GGA-PBEsol predicts that cubic zinc sulfide has a unit cell volume (Z = 4) of 153.9 Å³ and a volume per atom of 19.24 Å³.
PET-OMAD-S (machine-learned potential) gives A15 V3Ge a unit cell volume (Z = 2) of 104.0 Å³.